| Crystal | Symmetry | Method | Hydrogenic donor binding energy [meV] | Orbit radius of a donor electron in the hydrogenic model [Å] | ε_static (point-charge screening) |
|---|---|---|---|---|---|
| Cd2ZnSe3 | Imm2 | r²SCAN | 14.8 | 48.3 | 10.0 |